DFT results

Si₃B₂O₉ (C2, no. 5) by r2SCAN+rVV10 -> computed smallest valence-to-conduction band separation at the same k-point 6.79 eV